formula	space group	system	functional	result	experiment
Ba2SiO4	P2_1/m	300 K	r²SCAN	lattice thermal conductivity κL 1.3 W m⁻¹ K⁻¹; κ_lat without phonon-isotope scattering 1.3 W m⁻¹ K⁻¹; lattice thermal conductivity at a grain size of 100 nm 1.1 W m⁻¹ K⁻¹; phononic thermal diffusivity 0.74 mm²/s; constant-volume heat capacity 1.78 MJ/(m³ K); mode-heat-capacity-weighted average anharmonic linewidth as a percentage of frequency 5.4	-
YAg2InO4	P-3m1	600 K	r²SCAN	lattice thermal conductivity κL 5.4 W m⁻¹ K⁻¹; κ_lat without phonon-isotope scattering 5.4 W m⁻¹ K⁻¹; lattice thermal conductivity at a grain size of 100 nm 4.2 W m⁻¹ K⁻¹; phononic thermal diffusivity 2.1 mm²/s; constant-volume heat capacity 2.51 MJ/(m³ K); mode-heat-capacity-weighted average anharmonic linewidth as a percentage of frequency 5.7	-
Sr3ZnCoO6	C2/c	600 K	r²SCAN+U	lattice thermal conductivity along the a axis 2.4 W m⁻¹ K⁻¹; b-direction phonon thermal conductivity kph 1.9 W m⁻¹ K⁻¹; lattice thermal conductivity along the c axis 2.1 W m⁻¹ K⁻¹	-
stannite Cu2ZnSiS4	I-42m	600 K	r²SCAN	lattice thermal conductivity along the a axis 3.5 W m⁻¹ K⁻¹; b-direction phonon thermal conductivity kph 3.5 W m⁻¹ K⁻¹; lattice thermal conductivity along the c axis 3.1 W m⁻¹ K⁻¹	-
CmTeCl	P4/nmm	at 300 K	r²SCAN+rVV10	lattice thermal conductivity along the a axis 3.9 W m⁻¹ K⁻¹; b-direction phonon thermal conductivity kph 3.9 W m⁻¹ K⁻¹; lattice thermal conductivity along the c axis 2.5 W m⁻¹ K⁻¹	-
Cr(SO4)F	C2/c	at 300 K	r²SCAN+U	lattice thermal conductivity along the a axis 8.6 W m⁻¹ K⁻¹; b-direction phonon thermal conductivity kph 2.7 W m⁻¹ K⁻¹; lattice thermal conductivity along the c axis 7.4 W m⁻¹ K⁻¹	-
Be2C	Fm-3m	at 600 K	r²SCAN	lattice thermal conductivity κL 45 W m⁻¹ K⁻¹; κ_lat without phonon-isotope scattering 45 W m⁻¹ K⁻¹; lattice thermal conductivity at a grain size of 100 nm 36 W m⁻¹ K⁻¹; phononic thermal diffusivity 8.8 mm²/s; constant-volume heat capacity 5.09 MJ/(m³ K); mode-heat-capacity-weighted average anharmonic linewidth as a percentage of frequency 1.3	-
CsCu3O2	P-3m1	at 300 K	r²SCAN	lattice thermal conductivity κL 1.3 W m⁻¹ K⁻¹; κ_lat without phonon-isotope scattering 1.3 W m⁻¹ K⁻¹; lattice thermal conductivity at a grain size of 100 nm 1.2 W m⁻¹ K⁻¹; phononic thermal diffusivity 0.76 mm²/s; constant-volume heat capacity 1.67 MJ/(m³ K); mode-heat-capacity-weighted average anharmonic linewidth as a percentage of frequency 3.8	-
BiFeO4	I4_1md	300 K	r²SCAN+U	lattice thermal conductivity along the a axis 10 W m⁻¹ K⁻¹; b-direction phonon thermal conductivity kph 10 W m⁻¹ K⁻¹; lattice thermal conductivity along the c axis 13 W m⁻¹ K⁻¹	-
BaSrMnS3	Pnma	600 K	r²SCAN+rVV10	lattice thermal conductivity along the a axis 0.73 W m⁻¹ K⁻¹; b-direction phonon thermal conductivity kph 1.4 W m⁻¹ K⁻¹; lattice thermal conductivity along the c axis 0.77 W m⁻¹ K⁻¹	-
wurtzite AlP	P6_3mc	300 K	r²SCAN	lattice thermal conductivity along the a axis 98 W m⁻¹ K⁻¹; b-direction phonon thermal conductivity kph 98 W m⁻¹ K⁻¹; lattice thermal conductivity along the c axis 91 W m⁻¹ K⁻¹	AlP (F-43m): thermal conductivity = 0.9 W/(cm K) (300 K)
KGa3	I-4m2	at 300 K	r²SCAN	lattice thermal conductivity along the a axis 1.3 W m⁻¹ K⁻¹; b-direction phonon thermal conductivity kph 1.3 W m⁻¹ K⁻¹; lattice thermal conductivity along the c axis 1.4 W m⁻¹ K⁻¹	-